Calculated properties

Within MACE-MPA-0+D3(BJ) (machine-learned potential), triclinic ordered CaC2N2Se0.5S1.5 (P1, triclinic) is found to have a unit cell volume (14 atoms) of 249.9 Å³.

Within hybrid DFT (HSE06), Ir4GeSi (P4/mmm) is found to have a conventional cell volume of 90.61 Å³ and a number of formula units Z of 1.

tetragonal GaInMg4 (P4/mmm, tetragonal) was studied in DFT (r2SCAN), where its volume of the conventional unit cell equals 145.0 Å³ and its number of formula units Z equals 1.

orthorhombic CaMgS2 (Pmma, orthorhombic) was studied in DFT (r2SCAN), where its unit cell volume equals 325.0 Å³, its number of atoms in the cell equals 16 and its volume per atom equals 20.31 Å³.

Within RPBE, orthorhombic N2ScTi (Pmmn, orthorhombic) is found to have a unit cell volume (8 atoms) of 85.42 Å³.

C18H10ClN3O3 (P-1) was studied in r²SCAN+rVV10, where its cell volume V (70 atoms) equals 741.3 Å³.

Within DFT (r2SCAN), trigonal Ga3HfN4 (P3m1, trigonal) is found to have a unit cell volume of 94.16 Å³ and a number of atoms in the cell of 8.

Within EAM (force field), rhombohedral Co5Pd (R32, rhombohedral) is found to have a unit cell volume (hexagonal axes, 18 atoms) of 213.1 Å³.